Computed values

cubic BaSnO3 (Pm-3m) by r2SCAN+rVV10 -> unit cell volume 70.40 Å³, number of formula units Z 1, volume per atom 14.08 Å³
Ba1 O4 Y2 (Fd-3m) by DFT (PBEsol) -> cell volume V (Z = 8) 964.9 Å³
Cu (Fm-3m) by DFT (PBE) -> unit cell volume 47.99 Å³, number of atoms in the cell 4
Au1 La5 S4 (C2/m) by r2SCAN+rVV10 -> volume of the conventional unit cell (Z = 2) 524.2 Å³
beta-Y2Si2O7 by DFT (PBE) -> unit-cell volume (Z = 2) 293.6 Å³
Fe8 Mn1 (R-3) by r2SCAN meta-GGA -> conventional cell volume (hexagonal axes, Z = 3) 327.0 Å³, volume per atom 12.11 Å³
Ag4 Co3 Cu5 (P3m1) by SevenNet-0 (machine-learned potential) -> unit cell volume (12 atoms) 166.9 Å³
Co3PO7 (R3m) by DFT (PBEsol) (remark: not the ground state) -> unit cell volume (hexagonal axes, 33 atoms) 336.5 Å³